Simulation summary

P-43m Cu3VS4(100) on Cmc21 Rb2Se3(010) by r2SCAN+rVV10 → shortest interfacial contact distance 2.28 angstrom
Pd3S(001) on a CoSi(110) substrate by r2SCAN+rVV10 → shortest interfacial contact distance 2.29 angstrom
I4/mmm HfH2(101) on Fm-3m SrSe(100) by r2SCAN+rVV10 → shortest interfacial contact distance 2.47 angstrom, interfacial dipole 1.09 eV
Fm-3m Pt(100) on I4/mmm Sr2TiO4(001) by r2SCAN+rVV10 → shortest interfacial contact distance 2.16 angstrom, interfacial dipole 4.00 eV
AlAsO4(0001) on a rhombohedral Al2O3(0001) substrate, fit 2 by r2SCAN+rVV10 → shortest interfacial contact distance 1.79 angstrom, interfacial dipole 0.243 eV
Pm-3m TiRu(100) on I41md NbP(001) by r2SCAN+rVV10 → shortest interfacial contact distance 2.43 angstrom
Zr5Ge3(10-10) on an InGaSb2(100) [zincblende (110)] substrate by r2SCAN+rVV10 → shortest interfacial contact distance 2.90 angstrom, interfacial dipole -0.43 eV
tetragonal GeO2(101) on a ZnSiO3(100) substrate by r2SCAN+rVV10 → shortest interfacial contact distance 2.00 angstrom
P63/mmc V2AlC(0001) on Pnma SrTa2O6(100) by r2SCAN+rVV10 → shortest interfacial contact distance 1.92 angstrom, interfacial dipole 1.31 eV
V(110) on a hexagonal GaN(11-20) substrate, fit 2 by r2SCAN+rVV10 → shortest interfacial contact distance 1.88 angstrom, interfacial dipole 0.828 eV
NiAs(10-11) on a Rb2PtS2(011) substrate by r2SCAN+rVV10 → shortest interfacial contact distance 2.23 angstrom, interfacial dipole 2.83 eV
P6222 NbGe2(10-10) on F-43m InP(110) by r2SCAN+rVV10 → shortest interfacial contact distance 2.37 angstrom, interfacial dipole -0.85 eV
Fm-3m DyH2(110) on Pa-3 FeS2(100) by r2SCAN+rVV10 → shortest interfacial contact distance 1.57 angstrom, interfacial dipole -2.64 eV
ScSi(111) on an InGaZnO4(11-20) substrate by r2SCAN+rVV10 → shortest interfacial contact distance 1.73 angstrom, interfacial dipole 0.136 eV
Fm-3m YSb(100) on F-43m AlSb(100) by r2SCAN+rVV10 → shortest interfacial contact distance 2.91 angstrom, interfacial dipole -1.03 eV
P63/mmc Nb4AlC3(0001) on I-42d AgGaSe2(103), fit 2 by r2SCAN+rVV10 → shortest interfacial contact distance 2.60 angstrom, interfacial dipole -0.545 eV